MgIn₆Sn [#123] by r²SCAN => cohesive energy 2.42 eV/atom, states at Fermi level 0.47 per eV per atom, unenhanced Sommerfeld coefficient 8.88 mJ/(mol K²), density 6.78 g/cm³, formation energy with spin-orbit coupling 0.000 eV/atom
ScNi5 [P6/mmm] by PBEsol+DMFT at 600 K with a fixed double counting => magnetic ions' share of the states at the poorer edge of the gap by DMFT, taken as 0 if there is no gap or a wide band sets it 0.00 %, electronic heat capacity coefficient by DMFT 35.4 mJ/(mol K²)
Sc₈RhGa₃ [#186] by r²SCAN => energy above hull 0.0 meV/atom, cohesive energy 4.46 eV/atom, states at Fermi level 0.14 per eV per atom, unenhanced Sommerfeld coefficient 4.0 mJ/(mol K²), density 4.55 g/cm³
SrPd₃Tl₂ [#191] by r²SCAN => energy above hull 23 meV/atom, cohesive energy 3.51 eV/atom, states at Fermi level 0.24 per eV per atom, unenhanced Sommerfeld coefficient 3.36 mJ/(mol K²), density 10.3 g/cm³, formation energy with spin-orbit coupling -0.483 eV/atom
LaNb2Os2 [I4/mmm] by r²SCAN => energy above hull 0.0 meV/atom, cohesive energy 6.88 eV/atom, states at Fermi level 0.62 per eV per atom, unenhanced Sommerfeld coefficient 7.35 mJ/(mol K²), density 11.09 g/cm³, formation energy with spin-orbit coupling -0.273 eV/atom
Sc₂Pt₄GaAl [#38] by r²SCAN => energy above hull 37 meV/atom, cohesive energy 5.81 eV/atom, states at Fermi level 0.50 per eV per atom, unenhanced Sommerfeld coefficient 9.36 mJ/(mol K²), density 12.16 g/cm³, formation energy with spin-orbit coupling -1.126 eV/atom
Gd₃RhAl₃Ge₂ [#189] by r²SCAN => energy above hull 0.0 meV/atom, cohesive energy 4.90 eV/atom, states at Fermi level 0.29 per eV per atom, unenhanced Sommerfeld coefficient 6.12 mJ/(mol K²), density 7.35 g/cm³
KPbCo₂Cl₈ [#148] by r²SCAN+U+rVV10 => energy above hull 106 meV/atom, states at Fermi level 0.43 per eV per atom, unenhanced Sommerfeld coefficient 12.2 mJ/(mol K²), density 3.39 g/cm³, formation energy with spin-orbit coupling -1.144 eV/atom
Y₂HfNbSi₂ [#115] by PBEsol+DMFT => electronic heat capacity coefficient γ 12.264 mJ/(mol K²)
SrIr2Ge2 [I4/mmm] by r²SCAN => isochoric heat capacity (50 K) 39.5 J/(mol K), isochoric heat capacity (100 K) 82.5 J/(mol K), isochoric heat capacity (200 K) 111.0 J/(mol K), isochoric heat capacity (298 K) 118.0 J/(mol K), isochoric heat capacity (600 K) 123.0 J/(mol K), isochoric heat capacity (1000 K) 124.0 J/(mol K)
Sr₂AuAs [#225] by PET-OMAD-S (machine-learned potential) => lowest optical phonon at the zone centre (negative if imaginary) 62.64 cm⁻¹, mean linear thermal expansion coefficient at 300 K 19.86 10⁻⁶/K, mean Grüneisen parameter at 300 K 1.763, heat capacity at constant pressure at 300 K 101.04 J/(mol K), entropy at 298.15 K 192.24 J/(mol K)
Sr2Sn2Bi [P4/mbm] by r²SCAN+rVV10 => energy above hull 57 meV/atom, cohesive energy 3.40 eV/atom, states at Fermi level 0.26 per eV per atom, unenhanced Sommerfeld coefficient 3.10 mJ/(mol K²), density 6.24 g/cm³, formation energy with spin-orbit coupling -0.725 eV/atom
SrCuAu11 [C2/m] by r²SCAN => energy above hull 10 meV/atom, cohesive energy 3.56 eV/atom, states at Fermi level 0.24 per eV per atom, unenhanced Sommerfeld coefficient 7.4 mJ/(mol K²), density 15.72 g/cm³, formation energy with spin-orbit coupling -0.223 eV/atom
Li₄PdHgSn₂ [#115] by r²SCAN => energy above hull 0.0 meV/atom, cohesive energy 2.67 eV/atom, states at Fermi level 0.25 per eV per atom, unenhanced Sommerfeld coefficient 4.72 mJ/(mol K²), density 6.82 g/cm³, formation energy with spin-orbit coupling -0.509 eV/atom
LaPd2Au2Zn [Cmmm] by r²SCAN => energy above hull 52 meV/atom, cohesive energy 4.10 eV/atom, states at Fermi level 0.42 per eV per atom, unenhanced Sommerfeld coefficient 5.88 mJ/(mol K²), density 11.7 g/cm³, formation energy with spin-orbit coupling -0.701 eV/atom
Sb₂I₂F₁₁ [#5] by r²SCAN+rVV10 => energy above hull 6 meV/atom, cohesive energy 3.33 eV/atom, states at Fermi level 0.18 per eV per atom, unenhanced Sommerfeld coefficient 6.3 mJ/(mol K²), density 4.56 g/cm³, formation energy with spin-orbit coupling -2.118 eV/atom [measured: Sb2I2F11 (phase not stated): density 3.92 g/cm³ (X-ray density, single crystal X-ray diffraction)]